Q: What does r²SCAN give for Ag7Sn (space group Fm-3m)?
A: The bulk modulus is 96 GPa.

Task: estimate the r²SCAN result for Rh3Pt (space group Pm-3m).
Answer: bulk modulus 281 GPa

Task: estimate the r²SCAN+rVV10 result for Rb2CuPd2S4 (space group Cmcm).
Answer: bulk modulus 30 GPa

Task: estimate the r²SCAN result for Rb4NaGeO3(NH)(NH2) (space group P-1).
Answer: bulk modulus 21 GPa

Task: estimate the PET-MAD-S 1.6 (machine-learned potential) result for MgRhPtAu (space group Pmmm).
Answer: bulk modulus 161 GPa

Q: What does r²SCAN give for NbV2P (space group Cmcm)?
A: The bulk modulus is 214 GPa.

Task: estimate the GGA-PBEsol result for NaCl-type CoC.
Answer: bulk modulus 342 GPa

Q: What does r²SCAN+rVV10 give for V2O3(SO4)2 (space group C2)?
A: The bulk modulus is 45 GPa.